Computed values

formula & space group & system & experiment & functional & remark & result \\
\hline
hexagonal MoTe$_{2}$ (0001)/ZnF$_{2}$ (100) & - & - & - & r2SCAN+rVV10 & - & W$_{sep}$ 0.287 J m-2; minimum atom–atom distance between film and substrate 3.20 Å; interface dipole barrier -0.320 eV \\
rhombohedral Ba$_{3}$Ta$_{2}$O$_{8}$ & R$\bar{3}$m & - & - & DFT (r2SCAN) & - & computed energy band gap 5.22 eV \\
PbNi3O4 & P4/nmm & ion: O, by: vacancy, directions: 1 & - & a search for hops corrected in HSE06 (with a learned potential, which alone relaxed some or all structures) & here with no correction for the supercell's size & O vacancy migration barrier along the lowest-energy path (HSE06) 0.36 eV \\
orthorhombic yttrium orthoscandate & Imma & at 5 GPa & YScO3 (perovskite, Pnma) at ambient pressure: density = 4.931 g/cm³ (from unit-cell volume) & DFT (r2SCAN) & - & unit-cell parameter a 5.542 Å; cell parameter along the b axis 7.994 Å; c 5.485 Å; calculated density 4.971 g/cm^3; mean nearest-neighbour distance 2.089 Å; shortest Sc–neighbor distance in the first coordination shell 2.044 Å \\
Nb2RuIrO8 & Imm2 & +1.5% biaxial strain in the (001) plane & - & DFT (r2SCAN) & - & magnetic moment 0.08 μ_B/atom \\
cubic Al$_{4}$SbAs$_{3}$ & P$\bar{4}$3m & conduction electrons & - & r2SCAN+SOC & - & maximum PF/τ at 900 K with a Seebeck coefficient of at least 100 μV/K in magnitude 9.2 ×10¹⁰ W/(m K² s) \\
Ca2Ga2Se2S3 & P-3m1 & - & - & hybrid DFT (HSE06) & - & computed energy band gap 1.87 eV \\
orthorhombic GaAl$_{5}$SbAs$_{5}$ & Pmm2 & +4.5% shear strain between [100] and [010] & - & hybrid DFT (HSE06) & - & computed minimum direct band gap 1.581 eV; hole effective mass m$_{h}$* harmonically averaged over directions 0.265 m₀; strain energy 4.522 meV per atom; τ 1.359 GPa \\
ThCl4 & I41/amd & O on Cl's site, in the growth that favours it most & - & r2SCAN+rVV10 with HSE06 band edges & - & formation energy E$_{f}$ of the defect with charge +1 for a Fermi level at the top of the valence band 1.31 eV; formation energy E$_{f}$ of the defect with charge 0 for a Fermi level at the top of the valence band 2.41 eV; formation energy E$_{f}$ of the defect with charge -1 for a Fermi level at the top of the valence band 3.26 eV \\
tetragonal TlGaThSe$_{4}$ & P4/nbm & - & - & DFT (r2SCAN) & - & G-modulus 17 GPa; Young's modulus 44 GPa \\
Y3CuGeS7 & P63 & self-trapped hole & - & DFT (r2SCAN) & - & self-trapping energy 0.10 eV; energy level above the valence band maximum 0.42 eV; energy cost of the lattice distortion 0.32 eV \\
tetragonal Y$_{2}$TiIr$_{4}$P$_{3}$ & P$\bar{4}$m2 & - & - & DFT (r2SCAN) & - & EFG V$_{zz}$ (Y) -2.48 ×10²¹ V/m²; asymmetry parameter η of the Y EFG tensor 0.37; EFG V$_{zz}$ (Ti) -0.57 ×10²¹ V/m²; asymmetry parameter η of the Ti EFG tensor 0.00; magnitude of C$_{Q}$(Ti) 3.43 MHz; Ti NQR frequency ν$_{NQR}$ (highest line) 0.734 MHz \\
FePtP & P4/nmm & - & - & DFT (PBEsol) & - & frequency of the lowest Γ-point optical mode (negative values denote imaginary frequencies) 45.93 cm-1 \\
Pnma Co2Si(100) on I-42d CaGeN2(100) & - & - & - & r2SCAN+rVV10 & - & minimum atom–atom distance between film and substrate 1.71 Å; interface dipole barrier 0.520 eV \\
rhombohedral Mg$_{2}$Zn$_{7}$ & R$\bar{3}$m & - & - & DFT (r2SCAN) & - & elastic stiffness constant C$_{11}$ 135 GPa; elastic stiffness constant C$_{12}$ 54.4 GPa; elastic stiffness constant C$_{13}$ 36.9 GPa; elastic stiffness constant C$_{33}$ 162 GPa; elastic stiffness constant C$_{44}$ 28.7 GPa; elastic stiffness constant C$_{14}$ 6.5 GPa \\
cubic Na$_{3}$SbO$_{3}$ & I$\bar{4}$3m & point defect Sb$_\text{i}$ & - & r2SCAN with HSE06 band edges & further charges may be stable & (+1/0) level relative to the valence band maximum 2.03 eV; (+1/0) level's depth below the conduction band minimum 2.06 eV; (0/-1) level relative to the valence band maximum 2.46 eV; (0/-1) level's depth below the conduction band minimum 1.63 eV \\
hexagonal Na$_{2}$AgAuTe$_{2}$ & P$\bar{6}$m2 & - & - & DFT (PBEsol) & - & density of electronic states g(E) within roughly 0.2 eV on either side of the Fermi level 0.029 states/eV per atom; VRH shear modulus G 12.44 GPa; E$_{VRH}$ 33.23 GPa; second-order elastic constant C$_{11}$ 97.94 GPa; second-order elastic constant C$_{12}$ 66.64 GPa; second-order elastic constant C$_{13}$ 13.62 GPa \\
ThSiSe & I4/mmm & holes & - & HSE06+SOC & - & S at carrier concentration 1e+19 cm⁻³ and T = 900 K 26 uV/K; S at carrier concentration 1e+20 cm⁻³ and T = 900 K 33 uV/K \\
Ti8CN7 & Fm-3m & - & - & DFT (r2SCAN) & - & mean atomic volume 9.6 Å^3/atom \\
trigonal BaRhO$_{6}$I & P312 & - & - & hybrid DFT (HSE06) & - & computed minimum direct band gap 3.545 eV \\
monoclinic Ta$_{2}$IrTe$_{6}$ & C2/m & - & - & r2SCAN+rVV10 & - & interband contribution to ε$_{2}$ at 3 eV 9.5; interband contribution to ε$_{2}$ at 5 eV 11 \\
triclinic C$_{6}$H$_{4}$BaN$_{2}$O$_{5}$ & P$\bar{1}$ & - & - & r2SCAN+rVV10 & - & energy above the hull (EAH) 395 meV per atom; cohesive energy 5.22 eV atom⁻¹; calculated density 2.62 g/cm^3 \\
LiIBr2 & P63/mmc, hexagonal & - & - & MACE-MPA-0 (machine-learned potential) & - & mean atomic volume 31.0 Å^3/atom \\
tetragonal TiWN$_{2}$ & P4/mmm & - & - & DFT (r2SCAN) & - & calculated density 11.01 g/cm^3; cohesive energy 6.45 eV atom⁻¹; N(E$_{F}$) 0.50 per eV per atom \\